hexagonal GaN(11-20) on orthorhombic NdRhO3(100) was studied in r2SCAN+rVV10 with HSE06 band edges (remark: 4f levels left out), where its VBM of GaN relative to NdRhO3 equals -0.270 eV and its CBM of GaN relative to NdRhO3 equals 0.667 eV.

Within r2SCAN+rVV10 with HSE06 band edges, cubic BeTe(110) on rhombohedral CuInO2(11-20) is found to have a VBM of BeTe relative to CuInO2 of 0.71 eV and a CBM of BeTe relative to CuInO2 of 1.41 eV.

hexagonal BeO(10-10) on tetragonal K2HgO2(001) was studied in r2SCAN+rVV10 with HSE06 band edges, where its VBM of BeO relative to K2HgO2 equals -4.23 eV and its CBM of BeO relative to K2HgO2 equals 2.08 eV.

Fm-3m BaO(100) on Fm-3m CaF2(111) was studied in r2SCAN+rVV10 with HSE06 band edges, where its VBM of BaO relative to CaF2 equals 4.70 eV and its CBM of BaO relative to CaF2 equals -1.57 eV.

Within r2SCAN+rVV10 with HSE06 band edges, rhombohedral BaSnF6(01-12) on tetragonal TeO2(100) is found to have a VBM of BaSnF6 relative to TeO2 of -3.90 eV and a CBM of BaSnF6 relative to TeO2 of -0.27 eV.

cubic K3AuO(110) on cubic CaSe(100) was studied in r2SCAN+rVV10 with HSE06 band edges, where its VBM of K3AuO relative to CaSe equals -0.52 eV and its CBM of K3AuO relative to CaSe equals -1.96 eV.

I-42d AgInS2(103) on Fm-3m MgS(100) was studied in r2SCAN+rVV10 with HSE06 band edges, where its VBM of AgInS2 relative to MgS equals 0.72 eV and its CBM of AgInS2 relative to MgS equals -1.66 eV.

tetragonal AgInSe2(110) on tetragonal CdGeAs2(110) was studied in r2SCAN+rVV10 with dielectric-dependent hybrid r2SCAN band edges (remark: not checked against measurements), where its VBM of AgInSe2 relative to CdGeAs2 equals -0.54 eV and its CBM of AgInSe2 relative to CdGeAs2 equals 0.04 eV.

Within r2SCAN+rVV10 with HSE06 band edges, trigonal Cs2PtC2(10-10) on hexagonal Al5C3N(0001) is found to have a VBM of Cs2PtC2 relative to Al5C3N of 2.72 eV and a CBM of Cs2PtC2 relative to Al5C3N of 1.93 eV.

Within r2SCAN+rVV10 with HSE06 band edges, cubic BaO(100) on orthorhombic Sb2Se3(100) is found to have a VBM of BaO relative to Sb2Se3 of 0.510 eV and a CBM of BaO relative to Sb2Se3 of 2.40 eV.

Within r2SCAN+rVV10 with HSE06 band edges, monoclinic In2Ge2O7(110) on trigonal Te(10-10) is found to have a VBM of In2Ge2O7 relative to Te of -3.70 eV and a CBM of In2Ge2O7 relative to Te of -0.24 eV.

Within r2SCAN+rVV10 with HSE06 band edges, cubic BP(110) on cubic Ge(110) is found to have a VBM of BP relative to Ge of -0.82 eV and a CBM of BP relative to Ge of 0.46 eV.

tetragonal MgSiAs2(101) on tetragonal AgAlS2(101), lattice match 3 was studied in r2SCAN+rVV10 (remark: this method missed its lab check), where its VBM of MgSiAs2 relative to AgAlS2 equals 0.30 eV and its CBM of MgSiAs2 relative to AgAlS2 equals -0.78 eV.

cubic Rb2S(111) on cubic Be2C(111) was studied in r2SCAN+rVV10 with HSE06 band edges, where its VBM of Rb2S relative to Be2C equals -2.39 eV and its CBM of Rb2S relative to Be2C equals -1.34 eV.

Within r2SCAN+rVV10 with HSE06 band edges, F-43m BeS(110) on F-43m InAs(110) is found to have a VBM of BeS relative to InAs of -1.69 eV and a CBM of BeS relative to InAs of 2.10 eV.

tetragonal Bi2OS2(001) on cubic SrTiO3(100) was studied in r2SCAN+rVV10 with HSE06 band edges, where its VBM of Bi2OS2 relative to SrTiO3 equals 1.88 eV and its CBM of Bi2OS2 relative to SrTiO3 equals -0.511 eV.